Calculated properties

C11H11ClN5O7Re (P-1) was studied in r2SCAN+rVV10, where its volume of the conventional unit cell (Z = 2) equals 799.2 Å³.
Within DFT (r2SCAN), yttrium tin carbide (Y2SnC) (R-3m) is found to have a cell volume V (hexagonal axes) of 269.8 Å³ and a number of atoms in the cell of 12.
Sr2Ti2Sb2OF2 (I4/mmm) was studied in PET-OMat-S (machine-learned potential), where its volume of the unit cell (18 atoms) equals 364.3 Å³.
InSbO4 (P21/c) was studied in DFT (r2SCAN), where its conventional cell volume (12 atoms) equals 146.6 Å³ and its volume per atom equals 12.22 Å³.
Within HSE12s+SOC, intermetallic Zr2Pt3Al (R-3m) is found to have a cell volume V (hexagonal axes) of 303.1 Å³ and a number of atoms in the cell of 18.
gold indium germanide (Au7InGe2) (I4/mmm) was studied in DFT (r2SCAN), where its unit cell volume equals 380.0 Å³ and its number of formula units Z equals 2.
Within DFT (PBE), thallium tin lead iodide (Tl2SnPbI6) (P4/m) is found to have a volume of the conventional unit cell of 466.2 Å³ and a number of formula units Z of 1.
titanium aluminum oxide (TiAlO3) (R3c) was studied in MACE-MPA-0 (machine-learned potential), where its volume of the conventional unit cell (hexagonal axes, Z = 6) equals 288.6 Å³ and its volume per atom equals 9.620 Å³.
intermetallic WAl3 (C2/m) was studied in DFT (r2SCAN), where its unit cell volume equals 1444 Å³, its number of formula units Z equals 24 and its volume per atom equals 15.04 Å³.
Within OFR2, Mo5Ge3 (P63/mcm) is found to have a unit cell volume of 240.5 Å³ and a number of atoms in the cell of 16.
ordered BaRuAs0.25P0.75 (I4mm) was studied in DFT (PBEsol), where its volume of the unit cell equals 638.1 Å³ and its number of atoms in the cell equals 24.
lead tin mercury selenide (Pb2SnHg2Se5) (R3m) was studied in DFT (r2SCAN), where its unit-cell volume (hexagonal axes) equals 797.3 Å³ and its number of formula units Z equals 3.
Within DFT (r2SCAN), A15 iron is found to have a unit cell volume (8 atoms) of 95.93 Å³ and a volume per atom of 11.99 Å³.
Within DFT (LDA), intermetallic Nb2Fe (P-3m1) is found to have a volume of the conventional unit cell (6 atoms) of 87.58 Å³ and a volume per atom of 14.60 Å³.
intermetallic PdCd3 (Fmmm) was studied in DFT (PBEsol), where its volume of the unit cell (16 atoms) equals 288.2 Å³.
MnSn4 (I4/mmm) was studied in DFT (r2SCAN), where its unit cell volume equals 255.0 Å³, its number of formula units Z equals 2 and its volume per atom equals 25.50 Å³.